* HfO2, interstitial Mn (Mn_{i}) diffusion, polar orthorhombic, neutral charge state, unpaired electrons: 1: DFT (r2SCAN) (remark: If the spin changes on the way, to 3 unpaired electrons, the barrier in r2SCAN could be as low as 1.61 eV; If the spin changes on the way, to 3 unpaired electrons, the barrier in HSE06 could be as low as 1.47 eV; this method missed its lab check) E_mig for diffusion along [0 0 1] 2.19 eV
* Mo2NiB2 (Immm, #71), B vacancy diffusion, path: the easiest: r²SCAN on a learned potential's paths migration barrier 2.31 eV